Calculated properties

Formula, Symmetry, System, Functional, Result
LaCo₂B₂, "I4/mmm, #139", -, r2SCAN, magnetic moment 0.00 μB per atom
Pd₆BiTe, "P4/mmm, #123", -, r2SCAN, width of hyperbolic range 0.00 eV; mean interband ε2 from 800 to 2500 nm 35
BaYPt₂P₂, "P3̄m1, #164", -, r2SCAN, field gradient Vzz (Ba) -11.6 ×10²¹ V/m²; field gradient's asymmetry (Ba) 0.00; quadrupole coupling size (Ba) 66.5 MHz; highest NQR line (Ba) 33.2 MHz; field gradient Vzz (Y) -0.87 ×10²¹ V/m²; field gradient's asymmetry (Y) 0.00
SrSiV2O8, P-3, "(10-10) surface, 9.2 Å film", HSE06, calculated smallest direct gap 4.544 eV